First-principles data

crystal  space group  system  functional  remark  relative energy E_rel (reference: C2/m ordering) [meV per atom]
RuTeCl  P1̄  P-1 order with 62% unlike pairs  optB88-vdW  doubtful: it includes the strain energy of another functional's geometry  -1.228